Simulation summary

Calculations on hexagonal Sc2PdB3C3Bi (P-6) with Boltzmann equation in r2SCAN yield an off-diagonal fraction κ_OD/κ_L at room temperature (BTE, r2SCAN) of 1.49 % and a r2SCAN average phonon linewidth-to-frequency ratio at room temperature of 1.1 %.
Calculations on Cu2ZnSiSe3S (Cm) with Boltzmann equation in r2SCAN yield an off-diagonal fraction κ_OD/κ_L at room temperature (BTE, r2SCAN) of 2.06 %, a lattice thermal conductivity anisotropy ratio κ_max/κ_min at room temperature (BTE, r2SCAN) of 1.04, a smallest eigenvalue of the κ_L tensor at room temperature (r2SCAN-BTE) of 5.21 W/m-K, an average relative linewidth ⟨Γ/ω⟩ at room temperature from the r2SCAN phonon Boltzmann equation of 2.41 % and an orientationally averaged κ_lat at room temperature from r2SCAN of 5.28 W/m-K.